Calculated properties

Sc₃Ni₆Ge₂ (No. 229)
functional: r2SCAN
ħω_p: 1.68 eV
square root of the mean-square Fermi velocity: 1.76 ×10⁵ m/s
interconnect figure of merit ρλ: 32.1 ×10⁻¹⁶ Ω m²

BaIrSnGe₂ (No. 107)
functional: r2SCAN
ħω_p: 3.95 eV
square root of the mean-square Fermi velocity: 6.49 ×10⁵ m/s
interconnect figure of merit ρλ: 21.7 ×10⁻¹⁶ Ω m²
minimum plasma energy ħω_p: 3.74 eV
largest principal plasma frequency: 4.33 eV
product of resistivity and electron mean free path along the most favourable axis: 17.3 ×10⁻¹⁶ Ω m²

La4Ni3Pb4 (R3)
functional: r2SCAN
ħω_p: 1.63 eV
square root of the mean-square Fermi velocity: 1.92 ×10⁵ m/s
interconnect figure of merit ρλ: 38.7 ×10⁻¹⁶ Ω m²
minimum plasma energy ħω_p: 1.59 eV
largest principal plasma frequency: 1.72 eV
product of resistivity and electron mean free path along the most favourable axis: 37.1 ×10⁻¹⁶ Ω m²

Ba₂Ag₂Au (No. 38)
functional: r2SCAN
ħω_p: 3.12 eV
square root of the mean-square Fermi velocity: 4.75 ×10⁵ m/s
interconnect figure of merit ρλ: 26.6 ×10⁻¹⁶ Ω m²
minimum plasma energy ħω_p: 2.94 eV
largest principal plasma frequency: 3.38 eV
product of resistivity and electron mean free path along the most favourable axis: 23.5 ×10⁻¹⁶ Ω m²

LaPd₂Al₁₀ (No. 69)
functional: r2SCAN
ħω_p: 5.05 eV
square root of the mean-square Fermi velocity: 6.74 ×10⁵ m/s
interconnect figure of merit ρλ: 14.1 ×10⁻¹⁶ Ω m²
minimum plasma energy ħω_p: 4.09 eV
largest principal plasma frequency: 5.66 eV
product of resistivity and electron mean free path along the most favourable axis: 11.6 ×10⁻¹⁶ Ω m²

Pt₉AgZn₂ (No. 123)
functional: r2SCAN
ħω_p: 5.00 eV
square root of the mean-square Fermi velocity: 4.14 ×10⁵ m/s
interconnect figure of merit ρλ: 9.03 ×10⁻¹⁶ Ω m²
minimum plasma energy ħω_p: 4.80 eV
largest principal plasma frequency: 5.11 eV
product of resistivity and electron mean free path along the most favourable axis: 8.65 ×10⁻¹⁶ Ω m²

Li₂Mg₂IrAuIn₂ (No. 115)
functional: r2SCAN
ħω_p: 6.24 eV
square root of the mean-square Fermi velocity: 8.78 ×10⁵ m/s
interconnect figure of merit ρλ: 11.6 ×10⁻¹⁶ Ω m²
minimum plasma energy ħω_p: 5.80 eV
largest principal plasma frequency: 6.44 eV
product of resistivity and electron mean free path along the most favourable axis: 10.8 ×10⁻¹⁶ Ω m²

Cu₇Ag (No. 123)
functional: r2SCAN
ħω_p: 8.51 eV
square root of the mean-square Fermi velocity: 11.0 ×10⁵ m/s
interconnect figure of merit ρλ: 7.68 ×10⁻¹⁶ Ω m²
minimum plasma energy ħω_p: 8.47 eV
largest principal plasma frequency: 8.59 eV
product of resistivity and electron mean free path along the most favourable axis: 7.52 ×10⁻¹⁶ Ω m²

BaAu₄ (No. 12)
functional: r2SCAN
ħω_p: 4.07 eV
square root of the mean-square Fermi velocity: 7.88 ×10⁵ m/s
interconnect figure of merit ρλ: 24.6 ×10⁻¹⁶ Ω m²
minimum plasma energy ħω_p: 2.93 eV
largest principal plasma frequency: 5.08 eV
product of resistivity and electron mean free path along the most favourable axis: 17.4 ×10⁻¹⁶ Ω m²

Ti₃AgC (No. 221)
functional: r2SCAN
ħω_p: 2.77 eV
square root of the mean-square Fermi velocity: 3.07 ×10⁵ m/s
interconnect figure of merit ρλ: 21.1 ×10⁻¹⁶ Ω m²

Sr2NiSi (Amm2)
functional: r2SCAN
ħω_p: 1.49 eV
square root of the mean-square Fermi velocity: 2.28 ×10⁵ m/s
interconnect figure of merit ρλ: 57.3 ×10⁻¹⁶ Ω m²
minimum plasma energy ħω_p: 0.97 eV
largest principal plasma frequency: 2.12 eV
product of resistivity and electron mean free path along the most favourable axis: 30.4 ×10⁻¹⁶ Ω m²

Sr3Ni4Si4 (Immm)
functional: r2SCAN
ħω_p: 3.43 eV
square root of the mean-square Fermi velocity: 4.00 ×10⁵ m/s
interconnect figure of merit ρλ: 17.9 ×10⁻¹⁶ Ω m²
minimum plasma energy ħω_p: 2.08 eV
largest principal plasma frequency: 4.39 eV
product of resistivity and electron mean free path along the most favourable axis: 11.7 ×10⁻¹⁶ Ω m²

Cu₂InTe₂S (No. 9)
functional: r2SCAN+rVV10
ħω_p: 2.61 eV
square root of the mean-square Fermi velocity: 3.65 ×10⁵ m/s
interconnect figure of merit ρλ: 28.6 ×10⁻¹⁶ Ω m²
minimum plasma energy ħω_p: 2.38 eV
largest principal plasma frequency: 2.96 eV
product of resistivity and electron mean free path along the most favourable axis: 22.1 ×10⁻¹⁶ Ω m²

Sr₅Ca₂Bi₅ (No. 12)
functional: r2SCAN+rVV10
ħω_p: 1.96 eV
square root of the mean-square Fermi velocity: 4.76 ×10⁵ m/s
interconnect figure of merit ρλ: 67.5 ×10⁻¹⁶ Ω m²
minimum plasma energy ħω_p: 0.17 eV
largest principal plasma frequency: 3.38 eV
product of resistivity and electron mean free path along the most favourable axis: 22.9 ×10⁻¹⁶ Ω m²

YNiRhSi2 (I-4m2)
functional: r2SCAN
ħω_p: 3.67 eV
square root of the mean-square Fermi velocity: 4.33 ×10⁵ m/s
interconnect figure of merit ρλ: 18.3 ×10⁻¹⁶ Ω m²
minimum plasma energy ħω_p: 2.94 eV
largest principal plasma frequency: 4.81 eV
product of resistivity and electron mean free path along the most favourable axis: 12.2 ×10⁻¹⁶ Ω m²

Sc₄AgGaAl₂ (No. 166)
functional: r2SCAN
ħω_p: 3.10 eV
square root of the mean-square Fermi velocity: 3.18 ×10⁵ m/s
interconnect figure of merit ρλ: 18.7 ×10⁻¹⁶ Ω m²
minimum plasma energy ħω_p: 3.09 eV
largest principal plasma frequency: 3.12 eV
product of resistivity and electron mean free path along the most favourable axis: 18.6 ×10⁻¹⁶ Ω m²

Sc₂Fe₃Ru (No. 166)
functional: r2SCAN
ħω_p: 3.33 eV
square root of the mean-square Fermi velocity: 3.61 ×10⁵ m/s
interconnect figure of merit ρλ: 17.7 ×10⁻¹⁶ Ω m²
minimum plasma energy ħω_p: 3.03 eV
largest principal plasma frequency: 3.88 eV
product of resistivity and electron mean free path along the most favourable axis: 14.3 ×10⁻¹⁶ Ω m²

Ca₅Ga₂Al₃Sn (No. 187)
functional: r2SCAN
ħω_p: 2.45 eV
square root of the mean-square Fermi velocity: 3.91 ×10⁵ m/s
interconnect figure of merit ρλ: 34.9 ×10⁻¹⁶ Ω m²
minimum plasma energy ħω_p: 2.37 eV
largest principal plasma frequency: 2.49 eV
product of resistivity and electron mean free path along the most favourable axis: 32.6 ×10⁻¹⁶ Ω m²

Ca₃AgZn₈ (No. 160)
functional: r2SCAN
ħω_p: 4.64 eV
square root of the mean-square Fermi velocity: 6.31 ×10⁵ m/s
interconnect figure of merit ρλ: 15.3 ×10⁻¹⁶ Ω m²
minimum plasma energy ħω_p: 4.63 eV
largest principal plasma frequency: 4.64 eV
product of resistivity and electron mean free path along the most favourable axis: 15.2 ×10⁻¹⁶ Ω m²

Ca3Ag2Al7 (R-3m)
functional: r2SCAN
ħω_p: 4.72 eV
square root of the mean-square Fermi velocity: 6.82 ×10⁵ m/s
interconnect figure of merit ρλ: 16.1 ×10⁻¹⁶ Ω m²
minimum plasma energy ħω_p: 3.45 eV
largest principal plasma frequency: 5.24 eV
product of resistivity and electron mean free path along the most favourable axis: 13.5 ×10⁻¹⁶ Ω m²

La₃Pt₃Zn (No. 63)
functional: r2SCAN
ħω_p: 3.00 eV
square root of the mean-square Fermi velocity: 3.43 ×10⁵ m/s
interconnect figure of merit ρλ: 20.8 ×10⁻¹⁶ Ω m²
minimum plasma energy ħω_p: 2.36 eV
largest principal plasma frequency: 3.87 eV
product of resistivity and electron mean free path along the most favourable axis: 13.2 ×10⁻¹⁶ Ω m²

Y2RhGa3 (P63/mmc)
functional: r2SCAN
ħω_p: 2.24 eV
square root of the mean-square Fermi velocity: 2.70 ×10⁵ m/s
interconnect figure of merit ρλ: 31.2 ×10⁻¹⁶ Ω m²
minimum plasma energy ħω_p: 2.04 eV
largest principal plasma frequency: 2.58 eV
product of resistivity and electron mean free path along the most favourable axis: 22.9 ×10⁻¹⁶ Ω m²

CuInS₂ (copper indium disulfide) (No. 160)
functional: r2SCAN
ħω_p: 0.61 eV
square root of the mean-square Fermi velocity: 1.75 ×10⁵ m/s
interconnect figure of merit ρλ: 271 ×10⁻¹⁶ Ω m²
minimum plasma energy ħω_p: 0.46 eV
largest principal plasma frequency: 0.67 eV
product of resistivity and electron mean free path along the most favourable axis: 218 ×10⁻¹⁶ Ω m²

PaUS₄ (No. 141)
functional: r2SCAN
ħω_p: 0.62 eV
square root of the mean-square Fermi velocity: 0.80 ×10⁵ m/s
interconnect figure of merit ρλ: 112 ×10⁻¹⁶ Ω m²
minimum plasma energy ħω_p: 0.42 eV
largest principal plasma frequency: 0.70 eV
product of resistivity and electron mean free path along the most favourable axis: 89.2 ×10⁻¹⁶ Ω m²